{"formula": "Ca2La4Pd3Pt3", "sg": "I4/mmm", "xc": "r²SCAN", "volume of the unit cell [Å³]": 564.9, "number of atoms in the cell": 24}
{"formula": "SSeSnZn", "sg": "#186", "xc": "r²SCAN", "unit-cell volume [Å³]": 224.0, "number of atoms in the cell": 8, "volume per atom [Å³]": 28.00}
{"formula": "AgCu2In3", "sg": "#191", "xc": "r²SCAN", "cell volume (Z = 3) [Å³]": 359.3, "volume per atom [Å³]": 19.96}
{"formula": "CuPt2Zr", "sg": "#139", "xc": "MS0", "cell volume V [Å³]": 122.5, "number of atoms in the cell": 8}
{"formula": "Hf6Bi2P", "sg": "P-62m", "xc": "r²SCAN", "unit cell volume (Z = 1) [Å³]": 190.7, "volume per atom [Å³]": 21.19}
{"formula": "GeTeTh", "sg": "#139", "xc": "PET-MAD-S 1.6 (machine-learned potential)", "cell volume V (Z = 4) [Å³]": 327.7, "volume per atom [Å³]": 27.31}
{"formula": "Ga4MnNi5", "sg": "#123", "xc": "PBEsol", "volume of the conventional unit cell (Z = 1) [Å³]": 118.5}
{"formula": "CaCu6Y2", "sg": "#191", "xc": "PBEsol", "unit cell volume [Å³]": 161.3, "number of formula units Z": 1}
{"formula": "Mn3O8Ti3", "sg": "#17", "xc": "r2SCAN+U", "cell volume V (Z = 2) [Å³]": 325.4, "volume per atom [Å³]": 11.62}
{"formula": "FrLi3Na2P2", "sg": "#166", "xc": "r²SCAN", "unit cell volume (hexagonal axes) [Å³]": 599.9, "number of formula units Z": 3}
{"formula": "Sn2PtS5Se", "sg": "P3m1", "xc": "rVV10", "unit cell volume [Å³]": 202.4, "number of formula units Z": 1}
{"formula": "Au2MgSSe3Si", "sg": "#8", "xc": "SCAN+rVV10", "unit-cell volume [Å³]": 365.8, "number of formula units Z": 2}